compound	symmetry	system	theory	lowest Γ-point phonon frequency excluding acoustic modes (imaginary reported as negative) [cm-1]	mean electronic dielectric constant ε_∞	direction-averaged n(0)
BaSb2Al2O7	R32	+1.2% axial strain in the [11-20] direction	DFT (PBEsol)	42.97	3.518	1.876